Simulation summary

WMn2P12 (C2/c, #15) / r²SCAN / CBM effective mass 0.76 m_0
Hf5Zn4In (P4/mmm, #123) / r²SCAN / average volume per atom 18.4 Å³/atom